PBEsol gives Al₂As₂O₇Rb₂ [Imm2, #44] a unit cell volume of 466.0 Å³ and a number of atoms in the cell of 26. LDA predicts that intermetallic MnRuFeAl [F-43m, #216] (remark: not the ground state) has a conventional cell volume (16 atoms) of 186.9 Å³. r2SCAN predicts that intermetallic BaCaAu₂Ag₂ [P-3m1, #164] has a cell volume of 154.3 Å³ and a number of atoms in the cell of 6. r2SCAN gives intermetallic SrPd₃Al₂ [P6/mmm, #191] a unit cell volume (Z = 1) of 110.8 Å³. r2SCAN predicts that intermetallic Ba₄Pt₁₁In [R3m, #160] has a volume of the unit cell (hexagonal axes, 144 atoms) of 2991 Å³ and a volume per atom of 20.77 Å³. MACE-MPA-0 (machine-learned potential) gives Ba3Ag5 [Cmcm] a conventional cell volume (32 atoms) of 1046 Å³. r2SCAN predicts that intermetallic Ni₃Cu₃Sn₂ [Pm, #6] has a unit cell volume (8 atoms) of 105.5 Å³ and a volume per atom of 13.19 Å³. r2SCAN predicts that InFeIr₂O₇ (indium iron iridium oxide) [Imma, #74] (remark: not the ground state; doubtful) has a unit cell volume (44 atoms) of 479.9 Å³. r2SCAN gives Sc₂ZrAlN (scandium zirconium aluminum nitride) [P4/mmm, #123] a unit-cell volume of 85.89 Å³, a number of atoms in the cell of 5 and a volume per atom of 17.18 Å³. r²SCAN+SOC gives Sc₂Al₃N₅ (scandium aluminum nitride) [Imm2, #44] a unit cell volume of 237.7 Å³ and a number of formula units Z of 2. PET-OMat-S (machine-learned potential) predicts that AlSc₄N₅ (aluminum scandium nitride) [I4/m, #87] has a unit cell volume (20 atoms) of 220.0 Å³. PBE gives La₂NP [R-3m, #166] a cell volume (hexagonal axes, 12 atoms) of 274.2 Å³.